HSE06 with spin–orbit coupling gives p-type carriers in KSbO2 (C2/c) a S at carrier concentration 1e+18 cm⁻³ and T = 300 K of 675 uV/K, a S at carrier concentration 1e+19 cm⁻³ and T = 300 K of 477 uV/K, a S at carrier concentration 1e+20 cm⁻³ and T = 300 K of 281 uV/K and a S at carrier concentration 1e+21 cm⁻³ and T = 300 K of 110 uV/K.
r²SCAN+rVV10 predicts that AgBiS2 (Pnma) has a ρ of 6.44 g/cm3, a signed distance to the hull of all other phases (positive above) of 38 meV per atom and a cohesive energy (E_coh) of 3.26 eV atom⁻¹. In the lab, AgBiS2 (matildite, P-3m1) shows a density of 6.9 g/cm³ (specific gravity of mineral).
r²SCAN gives Lu2Ni12P7 (P-6) a band center ε_3p − EF of occupied P states of -5.53 eV.
r²SCAN+U gives CrHfNbO6 (P42nm) (at 600 K) a κ_lat of 4.1 W/mK, a phonon thermal conductivity of the isotopically pure crystal of 4.1 W/mK, a lattice thermal conductivity including grain-boundary scattering (100 nm grains) of 3.1 W/mK, a thermal diffusivity α (lattice only) of 1.2 mm²/s, a volumetric specific heat at constant volume of 3.34 MJ/(m³ K) and a heat-capacity-weighted anharmonic linewidth (% of frequency) of 5.0.
r²SCAN gives LaPd3Rh4O12 (Im-3) a NN Pd–O separation of 2.00 Å, a NN Rh–O separation of 2.02 Å and a NN La–O separation of 2.63 Å.
GGA-PBEsol gives Ti3InN (Pm-3m) (uniaxially strained by -2.4% along [001]) a strain energy Es of 1.349 meV per atom and a uniaxial normal stress (compression negative) of -2.386 GPa.
HSE gives the point defect As_i in 2H-MoS2 (P63/mmc) (remark: further charges may be stable) a charge-state transition level (+/2+) under the CBM of 1.08 eV, a charge-state transition level (-/+) referenced to the VBM of 0.62 eV and a charge-state transition level (-/+) under the CBM of 0.83 eV.
r²SCAN gives Ca4ZrN4 (P-1) an effective hole mass 9° away from the [1−10] direction of 1.7 mₑ, an effective hole mass 4° away from the [110] direction of 3.4 mₑ and a mh at 9° to the (001) plane normal of 9.4 mₑ.
r²SCAN+rVV10 predicts that Rb2TlUTe4 (P2/m) has a Rb 4p orbital occupancy per atom of 6.0, a band center ε_4p − EF of occupied Rb states of -11.41 eV, a Tl 6s orbital occupancy per atom of 1.8, a band center ε_6s − EF of occupied Tl states of -4.63 eV, a Tl 6p orbital occupancy per atom of 1.3 and a U 6d orbital occupancy per atom of 2.5.
r²SCAN+rVV10 predicts that Ca2SBr2 (P-3m1) has a V/N of 28.1 Å³ per atom.
r²SCAN gives Mn2NiGaN (P4/mmm) a K0 of 145 GPa.
r²SCAN+rVV10 with HSE06 band edges predicts that the point defect Nb_Sn in chalcopyrite-type ZnSnSb2 has an unpaired electron number in the q = 0 state of 1 and an unpaired electron number in the q = -1 state of 2.
vdW-DF2 predicts that VSn2PtS8 (P2/m) has a calculated band gap of 0.00 eV.
r²SCAN gives La2Ag3ZnSn4 (P-4m2) an imaginary part of the interband dielectric function at 3 eV of 15 and an imaginary part of the interband dielectric function at 5 eV of 5.9.
r²SCAN predicts that ScIn(BO3)2 (R-3) has an electron density-of-states effective mass of 0.73 mₑ, a 300 K effective density of conduction-band states NC of 1.6e+19 cm^-3, a gap to the next-higher conduction band of 0.59 eV, a mh* of 1.7 mₑ, a hole DOS effective mass of 4.3 mₑ and a VB effective density of states at 300 K of 2.3e+20 cm^-3.
r²SCAN with HSE06 band edges predicts that the point defect Ga_i in InGa7N8 (Cm) has a ZPL (h⁺ capture at q = +2) of 2.10 eV, a dFC (hole capture, initial charge state +2) of 0.63 eV, an average phonon energy ⟨ħω⟩ for hole trapping at a defect of charge +2 of 63 meV, a lower limit of the Huang-Rhys parameter for hole capture at q = +2 of 10.0, a classical nonradiative hole-trapping barrier (defect charge +2 before capture) of 0.85 eV and a PL peak position for radiative hole capture by the +2 charge state of 1.47 eV.
HSEsol predicts that ZrFeRhGa (F-43m) (+1.5% (001) biaxial strain) has a lowest zone-center optical phonon frequency (negative if imaginary) of 187.6 cm⁻¹.
HSE predicts that La3BS6 (Cmc21) has a calculated band gap of 2.73 eV.
r²SCAN predicts that Tl2PbNp3O12 (R-3m) has a net magnetization of 0.06 Bohr magnetons per atom.
AM05 predicts that MnFeCo3PtNi2 (P2/m) (remark: doubtful: it includes the strain energy of another functional's geometry) has a mixing energy relative to Fe2Co3PtNi2 and Mn2Co3PtNi2 in the Cmmm structure of 3.156 meV per atom.
HSE06 with spin–orbit coupling predicts that BaSrSn (Pnma) has an intrinsic Seebeck coefficient along the c axis at 300 K of -399 uV/K, an intrinsic Seebeck coefficient along the c axis at 600 K of -236 uV/K and an intrinsic Seebeck coefficient along the c axis at 900 K of -186 uV/K.
HSE gives CdSc2SnO6 (R3) a calculated band gap of 4.26 eV.
r²SCAN+rVV10 gives Cs2NaAmBr6 (Fm-3m) a V/N of 36.4 Å³ per atom.
r²SCAN predicts that HgZnS2 (P-4m2) has a most intense Raman peak of 301 cm⁻¹, a percentage share of the strongest Raman line in the spectrum's area of 57, a Raman efficiency (strongest line) of 870 ×10⁻⁹ per cm per sr, a total Raman scattering efficiency S of 1500 ×10⁻⁹ per cm per sr and an average electronic contribution to the dielectric constant of 7.10.
r²SCAN predicts that Na2TlIn6 (R-3m) has an In 5p orbital occupancy per atom of 2.0 and a band center ε_5p − EF of occupied In states of -2.78 eV.
r²SCAN+rVV10 predicts that La2PtP (R-3m) has an avg. Bader charge (La) of 1.61 e, an avg. Bader charge (Pt) of -1.52 e and an avg. Bader charge (P) of -1.70 e.
r²SCAN predicts that Ti3MoIr2 (Cmmm) has an elastic tensor component C11 of 361 GPa, an elastic tensor component C12 of 172 GPa, an elastic tensor component C13 of 160 GPa, an elastic tensor component C22 of 374 GPa, an elastic tensor component C23 of 153 GPa and an elastic tensor component C33 of 348 GPa.
HSE predicts that K5AuBi2 (R-3m) has a ΔHf of -0.46 eV atom⁻¹.
r²SCAN with HSE06 band edges gives the point defect F_O in HfTi3O8 (P-1) (Wyckoff 2i, at 0.42 0.63 0.65 in direct coordinates) (remark: further charges may be stable) a charge-state transition level (0/+) referenced to the VBM of 3.42 eV and a charge-state transition level (0/+) under the CBM of 0.64 eV.
HSE predicts that Li2InCrO4 (I-4m2) has a maximum absolute site-projected moment within Cr spheres of 2.48 μ_B.
r²SCAN gives Mg4Ag2Zn2Ga (P-1) a ΔHf of -0.07 eV atom⁻¹.
r²SCAN+rVV10 predicts that BePo(331) surface (F-43m) (remark: may be polar) has a specific surface energy of 0.67 J/m².